Computed values

According to DFT (PBE), WMoIrPt in Pmm2, no. 25 has a heat of formation of -0.31 eV atom⁻¹.
According to r2SCAN meta-GGA, BiSn2Te2 in R-3m has a heat of formation of -0.15 eV atom⁻¹.
According to r2SCANh, LiCaBi in Pnma, no. 62 has a heat of formation of -1.00 eV atom⁻¹.
At the r2SCAN meta-GGA level, ordered Mg0.75Zn0.25S in P-43m, no. 215 shows a heat of formation of -1.47 eV atom⁻¹.
At the r2SCAN+rVV10 level, Ga2Si4O11 in P1, no. 1 shows a heat of formation of -2.71 eV atom⁻¹.
At the r2SCAN+rVV10 level, Rb4BaSb2 in R-3m, no. 166 shows a heat of formation of -0.63 eV atom⁻¹.
According to r2SCAN meta-GGA, Be3Ga2B2S9 in P1, no. 1 has a heat of formation of -0.84 eV atom⁻¹.
At the r2SCAN meta-GGA level, ThPt2Ge2 in P4/nmm, no. 129 shows a heat of formation of -0.99 eV atom⁻¹.